Calculated properties

compound	symmetry	functional	result
orthorhombic Br2Ca2O	Ibam, #72	r2SCAN meta-GGA	unit cell volume 477.0 Å³; number of formula units Z 4
hexagonal Ge3Si2Sr3Zn	P-62m, #189	MACE-MPA-0 (machine-learned potential)	unit-cell volume (Z = 1) 213.7 Å³
monoclinic Al2Ni3Ti3	Pm, #6	DFT (PBEsol)	unit cell volume 106.2 Å³; number of atoms in the cell 8
trigonal B4Hf3Hg2	P-3m1, #164	DFT-LDA	conventional cell volume 117.3 Å³; number of formula units Z 1
hexagonal C2MoW	P-6m2, #187	r2SCAN meta-GGA	cell volume 41.68 Å³; number of formula units Z 1; volume per atom 10.42 Å³
rhombohedral B2C8Hf9	R-3m, #166	r2SCAN meta-GGA	conventional cell volume (hexagonal axes) 689.7 Å³; number of atoms in the cell 57
tetragonal SSeZn2	P-4m2, #115	DFT (PBEsol)	volume of the conventional unit cell 83.14 Å³; number of formula units Z 1
rhombohedral B6TaTi2	R-3m, #166	DFT (PBEsol)	volume of the conventional unit cell (hexagonal axes) 232.1 Å³; number of atoms in the cell 27
tetragonal ordered In0.8Al0.2Sb	I-4m2, #119	r2SCAN meta-GGA	unit cell volume 679.4 Å³; number of atoms in the cell 20; volume per atom 33.97 Å³
VTcCl6	P2/m	r²SCAN+U+rVV10	cell volume V 347.7 Å³; number of atoms in the cell 16
monoclinic Au4Ga4U3	C2/m, #12	r2SCAN meta-GGA	cell volume (22 atoms) 459.1 Å³
cubic Ac3Bi2Ga3O12	Ia-3d, #230	r2SCAN meta-GGA	unit cell volume 2458 Å³; number of atoms in the cell 160
rhombohedral ordered MgS0.8Te0.2	R3m, #160	DFT-LDA	volume of the unit cell (hexagonal axes, 30 atoms) 728.0 Å³
trigonal Be2Hg6S5Se3	P3m1, #156	vdW-DF2	volume of the conventional unit cell 434.7 Å³; number of formula units Z 1; volume per atom 27.17 Å³
LiI	P63mc	PET-MAD-S 1.6+D3(BJ) (machine-learned potential)	conventional cell volume 125.8 Å³; number of formula units Z 2
hexagonal ScTa5	P-62m, #189	PET-OMAD-S (machine-learned potential)	unit cell volume 111.0 Å³; number of formula units Z 1
tetragonal Cu3Mg	I4/mmm, #139	PET-OMat-S (machine-learned potential)	unit cell volume 106.1 Å³; number of formula units Z 2
BaCaZr2O6	Cmcm	r2SCAN meta-GGA	unit cell volume (40 atoms) 561.1 Å³
L12 Rh3Ta	-	SCAN	cell volume V 56.84 Å³; number of atoms in the cell 4
monoclinic O11Sb2Ti4	C2/m, #12	HSE06 hybrid DFT	cell volume V 408.6 Å³; number of formula units Z 2
SrGeBi	Cmcm	r²SCAN+rVV10	unit cell volume (12 atoms) 356.4 Å³; volume per atom 29.70 Å³
rhombohedral AlAs2FeO6	R3m, #160	DFT (PBE)	conventional cell volume (hexagonal axes, Z = 3) 381.5 Å³
tetragonal BiHgK2	I4/mmm, #139	r2SCAN meta-GGA	unit cell volume (8 atoms) 282.6 Å³; volume per atom 35.32 Å³
FeCo3S8	R-3	PET-OMat-S (machine-learned potential)	conventional cell volume (hexagonal axes, 36 atoms) 494.2 Å³